We ran HSE06 on Te₄₁.₁Se₃₇.₉Ge₁₃Ga₈ glass (remark: a learned potential made the glass) and found that its theoretical E_g excluding tail states is 1.589 eV.